cubic CrMnIrGa (F-43m, #216) by r²SCAN -> intensity reflection coefficient at 450 nm 42 %, intensity reflection coefficient at 550 nm 50 %, intensity reflection coefficient at 633 nm 53 %, intensity reflection coefficient at 650 nm 52 %
monoclinic Ta6NbRu2 (C2/m, #12) by r²SCAN -> intensity reflection coefficient at 450 nm 58 %, intensity reflection coefficient at 550 nm 61 %, intensity reflection coefficient at 633 nm 61 %, intensity reflection coefficient at 650 nm 62 %
cubic antiperovskite Ca3SnN by r²SCAN -> intensity reflection coefficient at 450 nm 25 %, intensity reflection coefficient at 550 nm 19 %, intensity reflection coefficient at 633 nm 8 %, intensity reflection coefficient at 650 nm 8 %
cubic PdTi4S8 (F-43m, #216) by r²SCAN -> intensity reflection coefficient at 450 nm 29 %, intensity reflection coefficient at 550 nm 38 %, intensity reflection coefficient at 633 nm 36 %, intensity reflection coefficient at 650 nm 38 %
tetragonal LaCuPF (P4/nmm, #129) by r²SCAN -> intensity reflection coefficient at 450 nm 45 %, intensity reflection coefficient at 550 nm 39 %, intensity reflection coefficient at 633 nm 39 %, intensity reflection coefficient at 650 nm 40 %
rhombohedral zirconium monofluoride (R-3m, #166) by r2SCAN+rVV10 -> intensity reflection coefficient at 450 nm 39 %, intensity reflection coefficient at 550 nm 32 %, intensity reflection coefficient at 633 nm 36 %, intensity reflection coefficient at 650 nm 37 %
monoclinic CaIn2Sn6 (C2/m, #12) by r²SCAN -> intensity reflection coefficient at 450 nm 79 %, intensity reflection coefficient at 550 nm 80 %, intensity reflection coefficient at 633 nm 80 %, intensity reflection coefficient at 650 nm 80 %
orthorhombic Ni6Be5B (Cmmm, #65) by r²SCAN -> intensity reflection coefficient at 450 nm 50 %, intensity reflection coefficient at 550 nm 55 %, intensity reflection coefficient at 633 nm 55 %, intensity reflection coefficient at 650 nm 55 %
tetragonal RuTaO4 (I41md, #109) by r²SCAN -> intensity reflection coefficient at 450 nm 31 %, intensity reflection coefficient at 550 nm 28 %, intensity reflection coefficient at 633 nm 23 %, intensity reflection coefficient at 650 nm 22 %
orthorhombic La3Cu3Zn (Cmcm, #63) by r²SCAN -> intensity reflection coefficient at 450 nm 57 %, intensity reflection coefficient at 550 nm 67 %, intensity reflection coefficient at 633 nm 67 %, intensity reflection coefficient at 650 nm 68 %
tetragonal Mg2Rh9Zn (P4/mmm, #123) by r²SCAN -> intensity reflection coefficient at 450 nm 72 %, intensity reflection coefficient at 550 nm 73 %, intensity reflection coefficient at 633 nm 79 %, intensity reflection coefficient at 650 nm 79 %
rhombohedral LaNiCuZn (R3m, #160) by r²SCAN -> intensity reflection coefficient at 450 nm 54 %, intensity reflection coefficient at 550 nm 58 %, intensity reflection coefficient at 633 nm 61 %, intensity reflection coefficient at 650 nm 62 %
tetragonal tungsten dioxide (P42/mnm, #136) by r2SCAN+U -> intensity reflection coefficient at 450 nm 10 %, intensity reflection coefficient at 550 nm 20 %, intensity reflection coefficient at 633 nm 20 %, intensity reflection coefficient at 650 nm 19 %
monoclinic Ag8In2Ga (C2/m, #12) by r²SCAN -> intensity reflection coefficient at 450 nm 70 %, intensity reflection coefficient at 550 nm 75 %, intensity reflection coefficient at 633 nm 77 %, intensity reflection coefficient at 650 nm 77 %